First-principles data

r²SCAN+rVV10 predicts that HfO(NO3)2 (space group P21) has a conventional cell volume of 475.6 Å³, a number of formula units Z of 4 and a volume per atom of 11.89 Å³. DFT (r2SCAN) predicts that NbCuGa (space group Amm2) has a conventional cell volume of 344.6 Å³ and a number of atoms in the cell of 24. r²SCAN+rVV10 predicts that Hf3SnSe2S6 (space group C2/m) has a conventional cell volume of 565.1 Å³ and a number of atoms in the cell of 24. r²SCAN+rVV10 predicts that Sr2(SO4)2·H2O (space group P3121) has a conventional cell volume of 579.6 Å³, a number of atoms in the cell of 45 and a volume per atom of 12.88 Å³. rev-vdW-DF2 gives OsHBr2Cl4 (space group C2/m) a conventional cell volume of 387.7 Å³ and a number of atoms in the cell of 16. DFT (PBE) predicts that Co5Ni3Al18 (space group Cm) has a conventional cell volume of 723.3 Å³, a number of atoms in the cell of 52 and a volume per atom of 13.91 Å³. hybrid DFT (HSE06) predicts that TiAu4 (space group I4/m) has a conventional cell volume (Z = 2) of 168.9 Å³. HSEsol predicts that Hg3SeS2 (space group Cc) has a conventional cell volume of 626.2 Å³ and a number of atoms in the cell of 24.